DFT results

Task: estimate the Boltzmann equation in r²SCAN, with Ho's mass set to 40.1 result for perovskite HoGaO3 (temperature: 300, mass of: Ho, mass: 40.1).
Answer: share of κ_lat due to interband phonon tunnelling at 300 K (r2SCAN, Boltzmann equation, mass substitution on one element) 9.48 %, four-phonon scattering fraction for heat-carrying modes at 300 K from the Boltzmann transport equation with r2SCAN and an altered atomic mass for one element 6.1 %, mean free path Λ50 at which the normalized cumulative κ_lat reaches 0.5 (r²SCAN BTE, one element's mass modified, T = 300 K) 32.1 nm, a-axis lattice thermal conductivity κ_lat at 300 K with mass substitution on one element (r2SCAN, phonon BTE) 7.52 W m⁻¹ K⁻¹, κl,b (300 K, BTE, r2SCAN, mass substitution on one element) 8.25 W m⁻¹ K⁻¹ and c-axis lattice thermal conductivity at 300 K from the Boltzmann transport equation in r2SCAN with the atomic mass of one element altered 8.11 W m⁻¹ K⁻¹

Q: What does PBEsol give for LiCdP (R-3m)?
A: The lowest optical phonon frequency at Γ (imaginary shown as negative) is 59.98 cm-1.

Q: What does r²SCAN+rVV10 give for NpSe2I12 (No. 166)?
A: The closest Se–I contact distance is 2.61 Å and the closest Np–I contact distance is 3.01 Å.

Task: estimate the r2SCAN result for LiBaCuAs2 (No. 119).
Answer: ρλ product along the least favorable axis 120 ×10⁻¹⁶ Ω m²

Task: estimate the HSE06 result for PdF4 (No. 43) (+1.6% biaxial strain parallel to (001)).
Answer: calculated lowest direct band-gap energy E_dir 2.954 eV

Task: estimate the LDA result for NiAs-type IrSb.
Answer: ΔEf -0.18 eV atom⁻¹

Q: What does r2SCAN give for LaCoNiGe2 (No. 119)?
A: The interband contribution to ε2 at 0.5 eV is 31, the interband contribution to ε2 at 0.75 eV is 26, the interband contribution to ε2 at 1 eV is 18, the interband contribution to ε2 at 1.25 eV is 13, the interband contribution to ε2 at 1.5 eV is 13 and the interband contribution to ε2 at 2 eV is 12.

Task: estimate the MACE-MPA-0 (machine-learned potential) result for Fe2Pt7 (No. 162) (+0.5% [0001] uniaxial strain).
Answer: cell volume per atom 15.1 Å^3/atom

Task: estimate the r²SCAN+rVV10 result for the point defect V_Cd^{0} (next to 1 Se and 3 Te) in Cd4Zn3Se2Te5 (No. 160) (42-atom host supercell, chemical potentials taken from the elemental phases) (remark: doubtful: it includes the strain energy of another functional's geometry).
Answer: formation enthalpy 2.59 eV

Q: What does TPSS give for Ag2GeTe3 (No. 44)?
A: The density of states within about 0.2 eV of the Fermi energy is 0.194 states/eV per atom.

Q: What does strained cells' stresses (r²SCAN+rVV10) give for ZnSb2 (No. 33) (temperature: 600, bands: hse06, carriers: electrons, doping: 19)?
A: The longitudinal modulus M passed to AMSET is 80 GPa.

Task: estimate the r2SCAN result for Gd4PdO7 (No. 12).
Answer: calculated electronic band gap 0.84 eV

Task: estimate the r²SCAN+rVV10 result for SnGe3S4 (No. 6).
Answer: elastic modulus c46 2.1 GPa

Task: estimate the r²SCAN+U+rVV10 result for KTlMnCl4 (P21/m).
Answer: net spin moment 0.00 Bohr magnetons per atom

Task: estimate the r²SCAN+D3(BJ) result for Ca2Al2Se5 (No. 164) (under biaxial strain of +1.5% in the (0001) plane, other dimensions fixed) (remark: without LO-TO splitting).
Answer: highest Γ-point phonon frequency 467 cm-1

Q: What does r²SCAN with HSE06 band edges give for interstitial Ge in TiGeO4 (P21/c) (remark: further charges may be stable)?
A: The emission bandwidth at 300 K for hole capture by a center of charge +3 is 0.61 eV.

Q: What does r²SCAN+U give for PdCrSbO6 (No. 102) (T = 600 K)?
A: The cubic anharmonic force as a percentage of the harmonic force at classical thermal displacements is 18, the percentage contribution of four-phonon processes to the scattering of heat-carrying phonons is 19 and the percentage of κ_lat carried by phonon coherences is 5.

Task: estimate the r2SCAN result for interstitial N in Lu2Ru2O7 (Fd-3m).
Answer: change in cell volume induced by one extra nitrogen atom 10.9 Å^3 and net cell magnetic moment change ΔM for one added N atom 1.05 μ_B

Q: What does r2SCAN give for Ta6VMo5 (Immm)?
A: The cell volume per atom is 16.6 Å^3/atom.

Q: What does G₀W₀@HSE06 with spin-orbit coupling give for ZnSnSb2 (P3m1)?
A: The signed inversion gap at the G0W0 level (negative when bands are inverted) is -0.71 eV and the G0W0 class margin is 0.40 eV.

Q: What does r2SCAN give for YPdPt2Ge2 (No. 164)?
A: The calculated E_gap with SO coupling is 0.00 eV.

Task: estimate the r²SCAN with HSE06 band edges result for Al vacancy in chalcopyrite AgAlS2 (I-42d).
Answer: lattice relaxation energy for hole capture by the -2 charge state 0.16 eV and emission bandwidth at 300 K for hole capture by a center of charge -2 0.22 eV

Q: What does PET-OMAD-S (machine-learned potential) give for Ag7Mg (No. 69)?
A: The cell volume per atom is 16.8 Å^3/atom.

Task: estimate the r²SCAN + spin-orbit coupling result for NaRaBO3 (No. 12).
Answer: hole-band spin splitting 0.00 meV, valence-band spin-splitting constant 0.00 eV Å, conduction-band spin splitting 0.00 meV and linear spin-splitting coefficient of the conduction band 0.00 eV Å

Q: What does r2SCAN give for Ca3MgRh (C2/m)?
A: The elastic modulus c46 is -1.1 GPa.

Q: What does r²SCAN+rVV10 give for RbInTe2 (No. 140)?
A: The Rb RMS displacement per axis at 298 K is 0.154 Å, the In RMS displacement per axis at 298 K is 0.135 Å and the Te RMS displacement per axis at 298 K is 0.132 Å.

Task: estimate the r²SCAN+rVV10 with HSE06 band edges result for a Li (110)/AlGa3N4 (010) [wurtzite (11-20)] Schottky contact (remark: this method failed a lab check: a barrier's change between two metals on one substrate).
Answer: Schottky barrier to the conduction band 1.30 eV and Schottky barrier to the valence band 2.44 eV

Q: What does r2SCAN give for GaAlN2 (No. 122)?
A: The static relative permittivity is 8.9.

Q: What does r²SCAN+U+rVV10 give for V3As2O9 (No. 100)?
A: The electron effective mass is 6.00 m_0.

Task: estimate the PBEsol result for InAlAsSb (No. 25) (+1.2% [010] uniaxial strain).
Answer: lowest optical phonon frequency at Γ (imaginary shown as negative) 32.46 cm-1

Task: estimate the r2SCAN result for Gd3Co4Sn13 (No. 223).
Answer: elastic modulus c11 162 GPa, elastic modulus c12 52.6 GPa and elastic modulus c44 43.6 GPa

Q: What does r2SCAN give for Lu2TaNbSe8 (P2)?
A: The ΔEf is -1.23 eV atom⁻¹.